r²SCAN+rVV10 predicts that LiBBr4 [P-42c] has an electric field gradient (EFG) V$_{zz}$ at lithium nuclei of 0.014 ×10²¹ V/m², an electric field gradient asymmetry η at the lithium nucleus of 0.00, a Li quadrupolar coupling magnitude of 0.013 MHz, a highest Li NQR frequency of 0.007 MHz, an electric field gradient (EFG) V$_{zz}$ at boron nuclei of 0.018 ×10²¹ V/m² and an electric field gradient asymmetry η at the boron nucleus of 0.52. DFT-r2SCAN gives Mg4GaSn4 [I4/mmm] an electric field gradient (EFG) V$_{zz}$ at magnesium nuclei of 0.30 ×10²¹ V/m², an electric field gradient asymmetry η at the magnesium nucleus of 0.33, a Mg quadrupolar coupling magnitude of 1.46 MHz, a highest Mg NQR frequency of 0.429 MHz, an electric field gradient (EFG) V$_{zz}$ at gallium nuclei of -1.40 ×10²¹ V/m² and an electric field gradient asymmetry η at the gallium nucleus of 0.00. r²SCAN+rVV10 gives K3Ca2SnCl9 [P-3m1] an electric field gradient (EFG) V$_{zz}$ at calcium nuclei of 0.30 ×10²¹ V/m², an electric field gradient asymmetry η at the calcium nucleus of 0.00, a Ca quadrupolar coupling magnitude of 0.299 MHz, a highest Ca NQR frequency of 0.064 MHz, an electric field gradient (EFG) V$_{zz}$ at tin nuclei of -2.64 ×10²¹ V/m² and an electric field gradient asymmetry η at the tin nucleus of 0.00. DFT-r2SCAN predicts that FeGa$_{3}$Mn$_{2}$ [Cmce] has an electric field gradient (EFG) V$_{zz}$ at iron nuclei of -2.39 ×10²¹ V/m² and an electric field gradient asymmetry η at the iron nucleus of 0.80. r²SCAN+rVV10 predicts that Cl$_{6}$RbRu [R-3m] has an electric field gradient (EFG) V$_{zz}$ at rubidium nuclei of -1.49 ×10²¹ V/m², an electric field gradient asymmetry η at the rubidium nucleus of 0.00, a Rb quadrupolar coupling magnitude of 4.81 MHz, a highest Rb NQR frequency of 2.40 MHz, an electric field gradient (EFG) V$_{zz}$ at ruthenium nuclei of 1.24 ×10²¹ V/m² and an electric field gradient asymmetry η at the ruthenium nucleus of 0.00. r²SCAN+rVV10 gives Sr2NpSe4 [Pbam] an electric field gradient (EFG) V$_{zz}$ at strontium nuclei of 3.34 ×10²¹ V/m², an electric field gradient asymmetry η at the strontium nucleus of 0.87, a Sr quadrupolar coupling magnitude of 24.6 MHz and a highest Sr NQR frequency of 3.84 MHz. r²SCAN+rVV10 gives Cl$_{5}$FGeRb$_{2}$ [I4mm] an electric field gradient (EFG) V$_{zz}$ at rubidium nuclei of 1.63 ×10²¹ V/m², an electric field gradient asymmetry η at the rubidium nucleus of 0.16, a Rb quadrupolar coupling magnitude of 5.26 MHz, a highest Rb NQR frequency of 2.64 MHz, an electric field gradient (EFG) V$_{zz}$ at germanium nuclei of -3.21 ×10²¹ V/m² and an electric field gradient asymmetry η at the germanium nucleus of 0.00. DFT-r2SCAN gives stannite copper cadmium tin sulfide an electric field gradient (EFG) V$_{zz}$ at tin nuclei of -1.49 ×10²¹ V/m², an electric field gradient asymmetry η at the tin nucleus of 0.00, an electric field gradient (EFG) V$_{zz}$ at sulfur nuclei of 10.3 ×10²¹ V/m², an electric field gradient asymmetry η at the sulfur nucleus of 0.24, a S quadrupolar coupling magnitude of 17.3 MHz and a highest S NQR frequency of 8.71 MHz.